{"formula": "pyrolusite (MnO₂)", "xc": "MACE-MPA-0 (machine-learned potential)", "unit cell volume (Z = 2) [Å³]": 58.68}
{"formula": "lanthanum neodymium oxide La₁₃Nd₆O₂₈", "sg": "P3̄m1", "xc": "r2SCAN meta-GGA", "unit cell volume [Å³]": 761.4, "number of atoms in the cell": 47}
{"formula": "titanium niobium oxide TiNbO₄", "sg": "Cmmm", "xc": "SevenNet-l3i5 (machine-learned potential)", "volume of the unit cell (12 atoms) [Å³]": 137.8}
{"formula": "Tl₂MoO₂S₂", "sg": "C2/c", "xc": "HSE06 hybrid DFT", "unit cell volume [Å³]": 733.4, "number of formula units Z": 4}
{"formula": "Cs2P2S6", "sg": "Immm", "xc": "HSEsol", "unit cell volume [Å³]": 607.8, "number of atoms in the cell": 20}
{"formula": "Cu₂ZnGeTe₄", "sg": "Fmm2", "xc": "MACE-MPA-0 (machine-learned potential)", "cell volume V (Z = 4) [Å³]": 908.0}
{"formula": "sodium vanadium iron oxide Na₄VFe₃O₈", "sg": "C2/m", "xc": "PBE+U", "unit cell volume (32 atoms) [Å³]": 352.0}
{"formula": "indium aluminum arsenide In₂AlAs₃", "sg": "Imm2", "xc": "DFT (PBEsol)", "cell volume [Å³]": 315.4, "number of formula units Z": 2}
{"formula": "Sn2AlBiO6", "sg": "Fm-3m", "xc": "DFT (PBEsol)", "volume of the unit cell [Å³]": 501.8, "number of formula units Z": 4, "volume per atom [Å³]": 12.54}
{"formula": "Fe-Co compound FeCo₃", "sg": "Pmm2", "xc": "DFT (PBEsol)", "cell volume [Å³]": 42.64, "number of formula units Z": 1}
{"formula": "Mg-Y-Zn-In compound MgYZn₂In", "sg": "I4̄m2", "xc": "HSE06 hybrid DFT", "volume of the conventional unit cell [Å³]": 212.3, "number of formula units Z": 2}
{"formula": "pseudobrookite MgTi₂O₅", "xc": "PET-OMATPES (a learned potential that was trained on r2SCAN), at its own relaxed structure and not DFT's", "unit-cell volume [Å³]": 364.5, "number of atoms in the cell": 32}
{"formula": "wurtzite HgS", "xc": "Stillinger-Weber (force field)", "unit-cell volume (Z = 2) [Å³]": 100.5}
{"formula": "thorium telluride Th₂Te₅", "sg": "C2/m", "xc": "r2SCAN+D4", "unit-cell volume (28 atoms) [Å³]": 951.2}
{"formula": "Tl4OCl2", "sg": "I-42m", "xc": "r2SCAN+rVV10", "unit cell volume [Å³]": 416.1, "number of formula units Z": 2}
{"formula": "NbWCl8", "sg": "C2", "xc": "rev-vdW-DF2", "unit-cell volume [Å³]": 466.8, "number of formula units Z": 2}
{"formula": "Ru-Rh-Al compound Ru₂RhAl₃", "sg": "P4/mmm", "xc": "r2SCAN meta-GGA", "cell volume (6 atoms) [Å³]": 79.43, "volume per atom [Å³]": 13.24}
{"formula": "LiLa₃Y₃Al₃Se₁₄", "sg": "P1", "xc": "r2SCAN+rVV10", "volume of the conventional unit cell [Å³]": 597.6, "number of formula units Z": 1, "volume per atom [Å³]": 24.90}
{"formula": "LiCu₃BrCl₃", "sg": "R3m", "xc": "r2SCAN+rVV10", "unit-cell volume (hexagonal axes) [Å³]": 478.3, "number of atoms in the cell": 24}
{"formula": "M-YTaO₄", "xc": "SevenNet-l3i5 (machine-learned potential)", "unit-cell volume (24 atoms) [Å³]": 303.3, "volume per atom [Å³]": 12.64}
{"formula": "La-Y-Ru-Pd compound LaYRuPd", "sg": "F4̄3m", "xc": "r2SCAN meta-GGA", "unit cell volume [Å³]": 350.9, "number of atoms in the cell": 16}
{"formula": "Bi", "sg": "Fmmm", "xc": "DFT-LDA", "unit cell volume (8 atoms) [Å³]": 258.1, "volume per atom [Å³]": 32.26}
{"formula": "FeNb2S4", "sg": "Cc", "xc": "r2SCAN+rVV10", "unit cell volume (Z = 4) [Å³]": 478.5, "volume per atom [Å³]": 17.09}
{"formula": "Zr-Pt-Zn compound Zr₂PtZn₁₆", "sg": "R3m", "xc": "r2SCAN meta-GGA", "unit-cell volume (hexagonal axes, 57 atoms) [Å³]": 838.5}